Simulation summary

r²SCAN+D4 predicts that BOF (space group Pbca) has a unit-cell volume (24 atoms) of 221.0 Å³.
SCAN predicts that Pd (space group Fm-3m) has a volume of the conventional unit cell of 59.08 Å³, a number of atoms in the cell of 4 and a volume per atom of 14.77 Å³.
DFT-PBEsol gives ScNiCu (space group Imma) a unit cell volume of 165.2 Å³, a number of formula units Z of 4 and a volume per atom of 13.76 Å³.
DFT-PBEsol predicts that KMnSb (space group P4/nmm) has a volume of the conventional unit cell of 165.7 Å³, a number of atoms in the cell of 6 and a volume per atom of 27.62 Å³.